Crystal & Symmetry & Case & Method & Lowest optical phonon at the zone centre (negative if imaginary) [cm⁻¹] \\
\hline
KBrO3 & R3m & - & PBEsol & 98.63 \\
TiWMoAl & F-43m & - & SevenNet-l3i5 (machine-learned potential) & 134.6 \\
CdZnO2 & R3m & ε_biax = +0.5% in the (11-20) plane & PBE+D4 & 55.74 \\
tungstenite (WS2) & P6_3/mmc & - & r2SCAN+D3(BJ) & 25.79 \\
ZrSiC2 & R3m & - & PBEsol & 128.4 \\
WSnS4 & Imma & - & PBEsol & -45.74 \\
D022 TiAl3 & - & uniaxial strain ∥ [001]: -0.8% & r2SCAN & 209.6 \\
RuNiSi2 & P4/mmm & - & PBEsol & 127.4 \\